r²SCAN predicts that Ba2ZrW2N6 [R-3m, No. 166] has a principal EFG component V_zz at the Ba site of 8.89 ×10²¹ V/m², an asymmetry parameter of the electric field gradient at Ba of 0.00, a size of the Ba NMR quadrupolar coupling C_Q of 50.7 MHz, a frequency of the uppermost Ba NQR line of 25.4 MHz, a principal EFG component V_zz at the Zr site of -3.79 ×10²¹ V/m² and an asymmetry parameter of the electric field gradient at Zr of 0.00.